We ran PBEsol on Pb2HfTiO6 [P4/mmm] and found that its cell volume V is 130.0 Å³ and its number of atoms in the cell is 10.
When RuCa2O6 [P42/mnm] is calculated with r2SCAN, the cell volume V (18 atoms) is 246.1 Å³.
When InLi5F8 [I-4m2] is calculated with HISS, the cell volume is 263.5 Å³ and the number of atoms in the cell is 28.
We ran r2SCAN+rVV10 on MnCo2Sn3 [Cmmm] and found that its cell volume (Z = 2) is 209.9 Å³.
When Nb3Pt4Al2 [C2/m] is calculated with r2SCAN, the volume of the conventional unit cell is 282.1 Å³ and the number of formula units Z is 2.
When ZrBaO3 [Imma] is calculated with r2SCAN, the unit-cell volume is 297.6 Å³ and the number of atoms in the cell is 20.
When ordered Ge1.5Sn1.5N4 [Pm] is calculated with LDA, the unit-cell volume (14 atoms) is 192.9 Å³.
When NiRh4 [R-3m] is calculated with MACE-MPA-0 (machine-learned potential), the unit cell volume (hexagonal axes, 15 atoms) is 204.8 Å³.
When Pd2Mn2K3F12 [P1] is calculated with r2SCAN+U, the unit-cell volume is 288.2 Å³ and the number of formula units Z is 1.
We ran r2SCAN on Co15Ti8Si8 [F-43m] and found that its unit cell volume is 1467 Å³ and its number of atoms in the cell is 124.
We ran SevenNet-0 (machine-learned potential) on ordered TaAs0.5P0.5 [Imm2] and found that its cell volume (8 atoms) is 135.1 Å³.
We ran MS-B86bl on Bi2MgSrK2 [P-4m2] and found that its volume of the unit cell (Z = 1) is 248.4 Å³.
When Zn3Hg3Se3Te2S [P31m] is calculated with r2SCAN+D3(BJ), the unit cell volume (Z = 1) is 321.1 Å³ and the volume per atom is 26.76 Å³.
We ran PBEsol on CdZnTe2 [R-3m] and found that its unit cell volume (hexagonal axes) is 304.2 Å³ and its number of formula units Z is 3.
When CoMoSi [F-43m] is calculated with LDA (remark: doubtful), the cell volume (Z = 4) is 162.1 Å³ and the volume per atom is 13.51 Å³.
When Fe2Ba2GeO7 [Cc] is calculated with r2SCAN+U, the unit cell volume is 774.2 Å³ and the number of formula units Z is 4.
We ran r2SCAN on MnFe5Pt6 [Cmmm] and found that its cell volume V (Z = 2) is 337.0 Å³ and its volume per atom is 14.04 Å³.
We ran WC on rhombohedral GeTe and found that its unit cell volume (hexagonal axes) is 162.1 Å³ and its number of formula units Z is 3.
When In2ScTl3Se6 [C2/m] is calculated with r2SCAN+rVV10, the volume of the unit cell (Z = 2) is 634.3 Å³.
We ran r2SCAN on HfAu2Ba2S5 [C2/m] and found that its unit cell volume (20 atoms) is 485.9 Å³ and its volume per atom is 24.29 Å³.
When LaRu2AlC [Cmcm] is calculated with r2SCAN, the unit cell volume (20 atoms) is 335.6 Å³.
When Ag2Ca3 [R-3] is calculated with r2SCAN, the unit-cell volume (hexagonal axes) is 1322 Å³ and the number of atoms in the cell is 45.
We ran PBEsol on rocksalt InP [Fm-3m] and found that its conventional cell volume is 162.2 Å³ and its number of atoms in the cell is 8.
When Rh2Al2Sn [P-3m1] is calculated with HSE06, the volume of the unit cell is 82.97 Å³, the number of atoms in the cell is 5 and the volume per atom is 16.59 Å³.
When Co8Pd [I4/mmm] is calculated with PBEsol, the conventional cell volume is 197.2 Å³ and the number of atoms in the cell is 18.
We ran HSE06 on Ca2C4N4Se3S [P1] and found that its unit cell volume is 267.5 Å³ and its number of formula units Z is 1.
We ran HSEsol on AlSi4C4N [R3m] and found that its cell volume (hexagonal axes, 30 atoms) is 306.3 Å³.
When Cr2NiO7 [P-1] is calculated with r2SCAN+U, the unit cell volume is 328.0 Å³ and the number of atoms in the cell is 20.
We ran r2SCAN+U on FeCoF6 [P2/m] and found that its unit-cell volume (8 atoms) is 112.2 Å³.
When Cd2HgSeTe2 [P3m1] is calculated with PET-OMAD-S (machine-learned potential), the unit cell volume (6 atoms) is 193.8 Å³.
We ran r2SCAN on Fe13Si3 [Pm-3m] and found that its unit-cell volume is 181.4 Å³, its number of atoms in the cell is 16 and its volume per atom is 11.34 Å³.
When TiV4C5 [R-3m] is calculated with PET-OMAD-S (machine-learned potential), the volume of the conventional unit cell (hexagonal axes) is 267.8 Å³, the number of formula units Z is 3 and the volume per atom is 8.928 Å³.